First-principles data

compound; space group; functional; result
gold; I4/mmm; r²SCAN; "hyperbolic bandwidth 0.00 eV; mean interband ε″ (800–2500 nm) 0.00"
CrFe₄Cu; F4̄3m; r²SCAN+rVV10; theoretical energy band gap 0.00 eV